Calculated properties

Compound & Space group & Functional & EFG V$_{zz}$ (In) [×10²¹ V/m²] & Indium electric field gradient (EFG) asymmetry parameter & Magnitude of e²qQ/h at the In site [MHz] & Frequency of the uppermost In NQR line [MHz] & EFG V$_{zz}$ (Ga) [×10²¹ V/m²] & Gallium electric field gradient (EFG) asymmetry parameter \\
\hline
monoclinic In$_{2}$GaF$_{8}$ & No. 12 & r2SCAN meta-GGA & -6.45 & 0.58 & 120 & 19.5 & -5.79 & 0.17 \\